Computed values

Q: What does r2SCAN+rVV10 give for AgInTe₂(001) [I-42d] on a TiO₂(100) [P4₂/mnm] substrate?
A: The work of separation W_sep is 0.228 J/m2, the minimum atom–atom distance between film and substrate is 2.12 Å and the interfacial dipole is -0.562 eV.